DFT results

When Zr₄C₃P (space group R3̄m) is calculated with PET-OMat-S (machine-learned potential), the unit-cell volume (hexagonal axes) is 344.8 Å³, the number of formula units Z is 3 and the volume per atom is 14.37 Å³.
We ran r²SCAN on MgTaOs₂ (space group P4/mmm) and found that its unit-cell volume is 61.80 Å³ and its number of formula units Z is 1.